Calculated properties

* antifluorite sodium oxide: GGA-PBE νH 0.229, polycrystalline P-wave velocity 6.055 km/s, vt (polycrystal) 3.590 km/s, Debye characteristic temperature from elastic data 483.3 K